{"compound": "melt-quenched amorphous As12Ge8S80", "method": "r2SCAN+rVV10", "remark": "a learned potential made the glass", "average BEC of As [e]": 1.68, "average BEC of Ge [e]": 2.51, "average BEC of S [e]": -0.50}
{"compound": "melt-quenched amorphous Si0.5Hf0.27Al0.23OxNy (N/(N+O) = 0.5)", "method": "r2SCAN+rVV10", "remark": "a learned potential made the glass", "average BEC of Al [e]": 2.82, "average BEC of Hf [e]": 4.42, "average BEC of N [e]": -2.51, "average BEC of O [e]": -2.12, "average BEC of Si [e]": 3.31}
{"compound": "amorphous Si64B29Al7 oxynitride with 64% N", "method": "r2SCAN+rVV10", "remark": "a learned potential made the glass", "average BEC of Al [e]": 2.79, "average BEC of B [e]": 2.07, "average BEC of N [e]": -2.20, "average BEC of O [e]": -1.88, "average BEC of Si [e]": 3.25}
{"compound": "amorphous Al35Si35K25Sr5 oxide", "method": "r2SCAN+rVV10", "remark": "a learned potential made the glass; the cells have voids", "average BEC of Al [e]": 2.52, "average BEC of K [e]": 1.18, "average BEC of O [e]": -1.66, "average BEC of Si [e]": 2.97, "average BEC of Sr [e]": 2.35}